DFT results

Y2ZnO4 (C2/m) by r2SCAN shifted to the HSE06 gap => photon energy at which the direct absorption coefficient reaches 1 μm⁻¹ 4.84 eV, calculated absorption edge offset above E_g 0.21 eV, photon energy at which the direct absorption coefficient reaches 10 μm⁻¹ 6.29 eV, α_dir(589 nm) 0.00 per μm, ideal solar conversion efficiency of a 0.5 micron thick PV cell without phonon-assisted absorption 0.0 %
Cs2SiTe2S (C2/m) by r2SCAN with spin–orbit coupling => energy separation of the spin-split valence bands 0.00 meV, valence-band spin-splitting strength α_v 0.00 eV Å, conduction-band spin splitting Δ_c 0.00 meV, spin-splitting parameter α of the conduction band 0.00 eV Å